Calculated properties

With GGA-PBEsol, we obtain for HfMoGe₂ (Imm2, No. 44) an electronic density of states near the Fermi level (within about 0.2 eV) of 0.889 states/eV per atom, an average electron speed at the Fermi level of 2.374 10⁵ m/s, a GH of 34.96 GPa, a Hill-averaged Young's modulus of 97.29 GPa, a direction-averaged Drude plasma frequency of 3.072 eV and a direction-averaged ρλ of 15.24 10⁻¹⁶ Ω m².
With SCAN+rVV10, we obtain for a (100)-oriented slab of Mg₂Ag₂In (about 8 Å thick (on the ordered crystal's own axes), with Hg for the outermost Ag) (remark: doubtful) an electronic density of states near the Fermi level (within about 0.2 eV) of 0.353 states/eV per atom.
With HSE, we obtain for TaTiSi₂C₄ (P3m1, No. 156) an electronic density of states near the Fermi level (within about 0.2 eV) of 0.221 states/eV per atom.
Calculations on La₂AsTe (R3̄m, No. 166) (+0.5% biaxial strain in the (11-20) plane) with GGA-PBEsol yield an electronic density of states near the Fermi level (within about 0.2 eV) of 0.442 states/eV per atom, an average electron speed at the Fermi level of 5.394 10⁵ m/s, an E(ε) − E(0) of 0.565 meV atom⁻¹ and an average in-plane stress (tensile positive) of 0.589 GPa.